Computed values

Q: What does r²SCAN give for skutterudite Ir2Se3Sn3 in R-3, rhombohedral?
A: The averaged Sn self-IFC is 175 N/m, the averaged Ir self-IFC is 269 N/m and the averaged Se self-IFC is 148 N/m.

Q: What does r²SCAN give for Cu2Mg6Sr in P4/mmm, tetragonal?
A: The mean Sr Bader volume is 20.6 Å^3, the mean Mg Bader volume is 17.5 Å^3 and the mean Cu Bader volume is 37.4 Å^3.

Task: estimate the r2SCAN+U result for Mn3NbO16P4 in P1, triclinic.
Answer: magnetic moment per atom 0.00 Bohr magnetons per atom

Task: estimate the r²SCAN result for ScPd2Ag in P4/mmm.
Answer: abs(CQ) for Pd 142 MHz, highest NQR transition frequency for Pd 42.7 MHz, principal component of the electric field gradient at the silver site -5.42 ×10²¹ V/m² and silver electric field gradient (EFG) asymmetry parameter 0.00

Task: estimate the r2SCAN+rVV10 result for C17H16N2O4 in P-1.
Answer: electron effective mass mn* (density of states) 6.9 m0, conduction-band effective DOS at 300 K 4.5e+20 cm⁻³, energy of the next conduction band above the lowest one 0.14 eV, hole effective mass mh* 12 m0, hole DOS effective mass 11 m0 and valence band effective density of states Nv at 300 K 9.2e+20 cm⁻³

Q: What does r²SCAN give for Au3Mg3Sr in P6_3/m, hexagonal?
A: The CIE L* is 89, the colour parameter a* is -2, the CIELAB b* (+ yellow, − blue) is 7 and the CIELAB chroma is 7.

Task: estimate the GGA-PBEsol result for Cd3HgS4 in R3m, rhombohedral.
Answer: frequency of the lowest Γ-point optical mode (negative values denote imaginary frequencies) 24.91 cm-1 and 300 K lattice thermal conductivity (LTC) transverse to the c axis 3.664 W m⁻¹ K⁻¹

Task: estimate the r2SCAN+SOC result for InNaS4Si in Cmcm, orthorhombic.
Answer: electronic band gap at the r2SCAN+SOC level 1.93 eV